When Ge/Si0.125Ge0.84375Sn0.03125 on Si0.25Ge0.75(001) is calculated with HSE06 + spin-orbit coupling, the ΔEc (Si0.125Ge0.84375Sn0.03125 relative to Ge) is 0.0140 eV, the ΔEv (Ge relative to Si0.125Ge0.84375Sn0.03125) is 0.0502 eV, the calculated energy gap of Ge is 0.704 eV and the calculated energy gap of Si0.125Ge0.84375Sn0.03125 is 0.768 eV.
When the Cd0.4375Zn0.5625Se/Zn0.9375Mg0.0625S0.1875Se0.8125 heterojunction, strained to GaAs (001) is calculated with HSE06 + spin-orbit coupling, the ΔEc (Zn0.9375Mg0.0625S0.1875Se0.8125 relative to Cd0.4375Zn0.5625Se) is 0.467 eV, the ΔEv (Cd0.4375Zn0.5625Se relative to Zn0.9375Mg0.0625S0.1875Se0.8125) is 0.239 eV, the calculated energy gap of Cd0.4375Zn0.5625Se is 1.76 eV and the calculated energy gap of Zn0.9375Mg0.0625S0.1875Se0.8125 is 2.47 eV.
We ran HSE06 + spin-orbit coupling on the Al0.9375In0.0625As/GaAs heterojunction, strained to GaAs (001) and found that its ΔEc (GaAs relative to Al0.9375In0.0625As) is -0.116 eV, its ΔEv (Al0.9375In0.0625As relative to GaAs) is -0.503 eV, its calculated energy gap of Al0.9375In0.0625As is 1.92 eV and its calculated energy gap of GaAs is 1.30 eV.
When the KNbO3/PbHfO3 heterojunction, strained to PbHfO3 (001) is calculated with a dielectric-dependent hybrid + spin-orbit coupling (remark: this method failed a lab check: barrier for electrons), the ΔEc (PbHfO3 relative to KNbO3) is 1.284 eV.
When the Si0.375Ge0.5625Sn0.0625/Ge heterojunction, strained to Ge (001) is calculated with HSE06 + spin-orbit coupling, the ΔEc (Ge relative to Si0.375Ge0.5625Sn0.0625) is 0.114 eV, the ΔEv (Si0.375Ge0.5625Sn0.0625 relative to Ge) is -0.174 eV, the calculated energy gap of Si0.375Ge0.5625Sn0.0625 is 0.775 eV and the calculated energy gap of Ge is 0.716 eV.
When Si0.09375Ge0.90625/Al0.25Ga0.75As on Al0.25Ga0.75As(110) is calculated with HSE06 + spin-orbit coupling (remark: this method failed a lab check: barrier for electrons), the ΔEc (Al0.25Ga0.75As relative to Si0.09375Ge0.90625) is 0.193 eV.
When the ZnSe0.9375S0.0625/Cd0.625Zn0.375S heterojunction, strained to ZnSe (001) is calculated with HSE06 + spin-orbit coupling, the ΔEc (Cd0.625Zn0.375S relative to ZnSe0.9375S0.0625) is -0.519 eV, the ΔEv (ZnSe0.9375S0.0625 relative to Cd0.625Zn0.375S) is 0.604 eV, the calculated energy gap of ZnSe0.9375S0.0625 is 2.345 eV and the calculated energy gap of Cd0.625Zn0.375S is 2.429 eV.
We ran HSE06 + spin-orbit coupling on the Si0.5Ge0.46875Sn0.03125/Ge0.75Si0.25 heterojunction, strained to Ge0.75Si0.25 (110) and found that its ΔEc (Ge0.75Si0.25 relative to Si0.5Ge0.46875Sn0.03125) is 0.140 eV, its ΔEv (Si0.5Ge0.46875Sn0.03125 relative to Ge0.75Si0.25) is -0.140 eV, its calculated energy gap of Si0.5Ge0.46875Sn0.03125 is 0.943 eV and its calculated energy gap of Ge0.75Si0.25 is 0.943 eV.
When the InSb0.375P0.625/Al0.3125In0.6875As heterojunction, strained to In0.875Al0.125As (001) is calculated with HSE06 + spin-orbit coupling, the ΔEc (Al0.3125In0.6875As relative to InSb0.375P0.625) is -0.044 eV, the ΔEv (InSb0.375P0.625 relative to Al0.3125In0.6875As) is 0.362 eV, the calculated energy gap of InSb0.375P0.625 is 0.529 eV and the calculated energy gap of Al0.3125In0.6875As is 0.846 eV.
We ran HSE06 + spin-orbit coupling on the Ga0.4375In0.5625As/InP heterojunction, strained to InP (110) and found that its ΔEc (InP relative to Ga0.4375In0.5625As) is 0.320 eV, its ΔEv (Ga0.4375In0.5625As relative to InP) is 0.456 eV, its calculated energy gap of Ga0.4375In0.5625As is 0.608 eV and its calculated energy gap of InP is 1.384 eV.
When the Ga0.8125Al0.1875N/In0.125Al0.5Ga0.375N heterojunction, strained to GaN (10−10) is calculated with HSE06 + spin-orbit coupling, the ΔEc (In0.125Al0.5Ga0.375N relative to Ga0.8125Al0.1875N) is -0.031 eV, the calculated energy gap of Ga0.8125Al0.1875N is 3.503 eV and the calculated energy gap of In0.125Al0.5Ga0.375N is 3.465 eV.
We ran HSE06 + spin-orbit coupling on the MgS/ZnTe0.6875S0.3125 heterojunction, strained to GaAs (110) and found that its ΔEc (ZnTe0.6875S0.3125 relative to MgS) is -0.130 eV, its ΔEv (MgS relative to ZnTe0.6875S0.3125) is -2.53 eV, its calculated energy gap of MgS is 4.53 eV and its calculated energy gap of ZnTe0.6875S0.3125 is 1.87 eV.
When the LaLu0.75Al0.25O3/Ba0.5Ca0.5Sn0.75Ti0.25O3 heterojunction, strained to KTaO3 (001) is calculated with a dielectric-dependent hybrid + spin-orbit coupling (remark: this method failed a lab check: barrier for electrons), the ΔEc (Ba0.5Ca0.5Sn0.75Ti0.25O3 relative to LaLu0.75Al0.25O3) is -2.338 eV.
We ran a dielectric-dependent hybrid + spin-orbit coupling on KTaO3/La0.5Bi0.5ScO3 on La0.5Bi0.5ScO3(001) (remark: this method failed a lab check: barrier for electrons) and found that its ΔEc (La0.5Bi0.5ScO3 relative to KTaO3) is 0.986 eV.
When the β-Ga1.75Al0.25O3/β-AlGaO3 heterojunction, strained to β-Al1.25Ga0.75O3 (001) is calculated with a dielectric-dependent hybrid + spin-orbit coupling, the ΔEc (β-AlGaO3 relative to β-Ga1.75Al0.25O3) is 0.807 eV, the calculated energy gap of β-Ga1.75Al0.25O3 is 5.494 eV and the calculated energy gap of β-AlGaO3 is 6.410 eV.
We ran HSE06 + spin-orbit coupling on the Ge0.21875Si0.78125/Si heterojunction, strained to Si0.90625Ge0.09375 (001) and found that its ΔEc (Si relative to Ge0.21875Si0.78125) is -0.123 eV, its ΔEv (Ge0.21875Si0.78125 relative to Si) is 0.189 eV, its calculated energy gap of Ge0.21875Si0.78125 is 1.000 eV and its calculated energy gap of Si is 1.067 eV.